DFT results

Crystal & Space group & Method & Result \\
\hline
Ag3SeF & P21/c & DFT (r2SCAN) & mean Bader effective charge QB of Ag 0.43 e; mean Bader effective charge QB of Se -0.52 e; mean Bader effective charge QB of F -0.77 e \\
C18H15FN2O2 & P-1 & r2SCAN+rVV10 & mean Bader effective charge QB of C 0.19 e; mean Bader effective charge QB of H 0.07 e; mean Bader effective charge QB of O -1.19 e; mean Bader effective charge QB of N -0.75 e; mean Bader effective charge QB of F -0.70 e \\
PaZr4S8 & R-3m & DFT (r2SCAN) & mean Bader effective charge QB of Pa 2.13 e; mean Bader effective charge QB of Zr 1.96 e; mean Bader effective charge QB of S -1.24 e \\
Ca2Rh4Sn3Ge & P-4m2 & DFT (r2SCAN) & mean Bader effective charge QB of Ca 1.45 e; mean Bader effective charge QB of Rh -0.95 e; mean Bader effective charge QB of Sn 0.29 e; mean Bader effective charge QB of Ge 0.01 e \\
MnNiSi2 & Cm & DFT (r2SCAN) & mean Bader effective charge QB of Mn 0.02 e; mean Bader effective charge QB of Ni -0.48 e; mean Bader effective charge QB of Si 0.23 e \\
Ni3Cu & P-6m2 & DFT (r2SCAN) & mean Bader effective charge QB of Ni -0.01 e; mean Bader effective charge QB of Cu 0.02 e \\
K3In(IO3)6 & P-1 & DFT (r2SCAN) & mean Bader effective charge QB of K 0.88 e; mean Bader effective charge QB of In 2.09 e; mean Bader effective charge QB of I 2.70 e; mean Bader effective charge QB of O -1.16 e \\
AgPdF3 & P21/m & DFT (r2SCAN) & mean Bader effective charge QB of Ag 0.77 e; mean Bader effective charge QB of Pd 1.12 e; mean Bader effective charge QB of F -0.63 e \\
Ta3NbRu & C2/m & DFT (r2SCAN) & mean Bader effective charge QB of Ta 0.37 e; mean Bader effective charge QB of Nb 0.16 e; mean Bader effective charge QB of Ru -1.25 e \\
LuSc(BO3)2 & R-3 & DFT (r2SCAN) & mean Bader effective charge QB of Lu 2.30 e; mean Bader effective charge QB of Sc 2.19 e; mean Bader effective charge QB of B 2.42 e; mean Bader effective charge QB of O -1.55 e \\
TiFeAl & Cmcm & DFT (r2SCAN) & mean Bader effective charge QB of Ti 1.07 e; mean Bader effective charge QB of Fe -1.34 e; mean Bader effective charge QB of Al 0.27 e \\
CsP7 & Pbcm & r2SCAN+rVV10 & mean Bader effective charge QB of Cs 0.81 e; mean Bader effective charge QB of P -0.12 e \\
NpRh3Zn2 & P-3m1 & DFT (r2SCAN) & mean Bader effective charge QB of Np 1.27 e; mean Bader effective charge QB of Rh -0.64 e; mean Bader effective charge QB of Zn 0.33 e \\
YSb2 & C2/m & r2SCAN+rVV10 & mean Bader effective charge QB of Y 1.68 e; mean Bader effective charge QB of Sb -0.84 e \\
C12H11ClN2O8 & C2/c & r2SCAN+rVV10 & mean Bader effective charge QB of C 0.48 e; mean Bader effective charge QB of H 0.27 e; mean Bader effective charge QB of O -1.16 e; mean Bader effective charge QB of N -1.37 e; mean Bader effective charge QB of Cl 3.31 e \\
Cu3ScO6 & Cmmm & DFT (r2SCAN) & mean Bader effective charge QB of Cu 1.39 e; mean Bader effective charge QB of Sc 2.13 e; mean Bader effective charge QB of O -1.05 e \\